Simulation summary

Zn3MgHg2SSe5 in Cm, monoclinic
functional: PET-OMAD-S (machine-learned potential)
unit cell volume: 585.7 Å³
number of formula units Z: 2

W2Si3Ge in Amm2, orthorhombic
functional: AM05
unit cell volume: 163.6 Å³
number of formula units Z: 2
volume per atom: 13.64 Å³

La6GeSe3S2 in C2/m, monoclinic
functional: r2SCAN+rVV10
volume of the unit cell: 663.8 Å³
number of atoms in the cell: 24
volume per atom: 27.66 Å³

Ba2GeO4 in I4/mmm
functional: rev-vdW-DF2
cell volume (14 atoms): 213.2 Å³

Sn2SeCTe5 in P3m1, trigonal
functional: rev-vdW-DF2
unit cell volume: 250.1 Å³
number of formula units Z: 1

GaAgSi2P4 in I-4, tetragonal
functional: r2SCAN
cell volume: 312.6 Å³
number of formula units Z: 2

W2SSe3 in P3m1, trigonal
functional: r2SCAN+D3(BJ)
conventional cell volume: 119.0 Å³
number of atoms in the cell: 6
volume per atom: 19.84 Å³

BaYCu2Ge2 in P-3m1
functional: MS-B86bl
cell volume V: 133.5 Å³
number of atoms in the cell: 6

AlGaP2 in Cm, monoclinic
functional: PBEsol
conventional cell volume: 324.5 Å³
number of atoms in the cell: 16

In2La2BaS7 in Pbam, orthorhombic
functional: BLYP
unit-cell volume: 642.7 Å³
number of formula units Z: 2
volume per atom: 26.78 Å³

SnLa3Mg2 in Cmmm, orthorhombic
functional: r2SCAN
conventional cell volume (Z = 2): 373.6 Å³
volume per atom: 31.13 Å³

CoFe2Mn in P2/m, monoclinic
functional: MEAM (force field)
volume of the conventional unit cell: 46.52 Å³
number of atoms in the cell: 4

HgCd4ZnS6 in Pm, monoclinic
functional: Stillinger-Weber (force field)
volume of the conventional unit cell (Z = 1): 287.7 Å³
volume per atom: 23.98 Å³

BiCuOCl2 in Cmcm, orthorhombic
functional: r2SCAN+D3(BJ)
volume of the conventional unit cell: 373.4 Å³
number of atoms in the cell: 20

Ga2NiLi3 in I41/amd, tetragonal
functional: r2SCAN
cell volume V: 315.4 Å³
number of formula units Z: 4
volume per atom: 13.14 Å³

AuRb2I in Fm-3m, cubic
functional: SevenNet-l3i5 (machine-learned potential)
volume of the unit cell (Z = 4): 672.7 Å³
volume per atom: 42.04 Å³

Al2Nb3Ti3C4 in P3m1, trigonal
functional: SevenNet-l3i5 (machine-learned potential)
unit cell volume: 158.8 Å³
number of formula units Z: 1

Al2Cu in P21/m, monoclinic
functional: HISS
cell volume (Z = 2): 86.92 Å³

NiMgGe2O6 in C2/c, monoclinic
functional: r2SCAN
cell volume V (Z = 4): 431.2 Å³

GeHf3O8 in P2/m, monoclinic
functional: PET-OMat-S (machine-learned potential)
conventional cell volume: 143.7 Å³
number of atoms in the cell: 12

Zn4O13Se3 in F-43c, cubic
functional: HSE06
unit-cell volume: 3798 Å³
number of formula units Z: 8

Sr2Ge5N8 in Pmn21, orthorhombic
functional: PBEsol
unit cell volume (30 atoms): 417.9 Å³

Pd2In in C2/m
functional: r2SCAN+rVV10
volume of the unit cell (Z = 4): 195.0 Å³

PdHf2 in I4/mmm, tetragonal
functional: PBEsol
remark: doubtful: the cell isn't fully relaxed
conventional cell volume (6 atoms): 113.2 Å³
volume per atom: 18.87 Å³